Calculated properties

Q: What does r²SCAN+U give for CdCo₄O₈ [C2/m]?
A: The hole mass (at 13° from the normal to the bc plane) is 1.6 m_e, the hole mass (along b) is 4.5 m_e and the hole mass (at 13° from c) is 4.6 m_e.

Task: estimate the r²SCAN+U+rVV10 result for CrF₃In [C2/m].
Answer: hole mass (along b) 0.52 m_e, hole mass (at 24° from the normal to the bc plane) 3.4 m_e and hole mass (at 14° from [10−1]) 28 m_e

Task: estimate the r²SCAN+rVV10 result for Na₄RaSb₂ [R3̄m].
Answer: hole mass (in the ab plane) 1.3 m_e and hole mass (along c) 0.62 m_e

Q: What does DFT-r2SCAN give for In2CrNpO8 [Cmmm]?
A: The hole mass (along c) is 4.5 m_e, the hole mass (along a) is 4.6 m_e and the hole mass (along b) is 8.2 m_e.

Q: What does DFT-r2SCAN give for Be₂F₆Zn [C2/c]?
A: The hole mass (at 2° from a) is 3.7 m_e, the hole mass (along b) is 5.4 m_e and the hole mass (at 2° from the normal to the ab plane) is 32 m_e.

Q: What does DFT-r2SCAN give for MnRhSe₄V [P1]?
A: The hole mass (at 11° from [1−1−1]) is 1.1 m_e, the hole mass (at 6° from [01−1]) is 3.0 m_e and the hole mass (at 18° from the normal to the bc plane) is 5.0 m_e.

Task: estimate the DFT-r2SCAN result for Cl₃F₂K₂Sb [P2₁2₁2₁].
Answer: hole mass (along c) 1.8 m_e, hole mass (along b) 4.0 m_e and hole mass (along a) 12 m_e

Q: What does DFT-r2SCAN give for ScTaRh2Sb2 [Pmn21]?
A: The hole mass (along a) is 0.36 m_e and the hole mass (along c) is 0.66 m_e.

Q: What does r²SCAN+rVV10 give for Rb2Nd2PaSe6 [C2/m]?
A: The hole mass (along a) is 39 m_e.

Q: What does r²SCAN+rVV10 give for C₁₀H₁₄O₃S₂ [P2₁]?
A: The hole mass (at 2° from a) is 1.6 m_e, the hole mass (along b) is 6.8 m_e and the hole mass (at 2° from the normal to the ab plane) is 26 m_e.

Q: What does r²SCAN+rVV10 give for BeIBr [Ima2]?
A: The hole mass (along a) is 3.1 m_e, the hole mass (along c) is 4.5 m_e and the hole mass (along b) is 7.2 m_e.

Task: estimate the r²SCAN+rVV10 result for Na2AgBiBr6 [R3].
Answer: hole mass (in the ab plane) 1.1 m_e and hole mass (along c) 0.98 m_e

Task: estimate the r²SCAN+rVV10 result for CsRb(SH)2 [Pm].
Answer: hole mass (along b) 1.1 m_e, hole mass (along a) 1.7 m_e and hole mass (normal to the ab plane) 6.0 m_e

Task: estimate the r²SCAN+rVV10 result for C₁₂H₁₆K₂N₁₂O₁₆Zn [C2/m].
Answer: hole mass (along b) 7.3 m_e and hole mass (at 8° from a) 12 m_e

Q: What does r²SCAN+rVV10 give for RbS₂ [I4̄2d]?
A: The hole mass (in the ab plane) is 19 m_e and the hole mass (along c) is 2.4 m_e.

Q: What does DFT-r2SCAN give for Ag₅S₄Y [Immm]?
A: The hole mass (along b) is 0.42 m_e, the hole mass (along c) is 1.4 m_e and the hole mass (along a) is 2.0 m_e.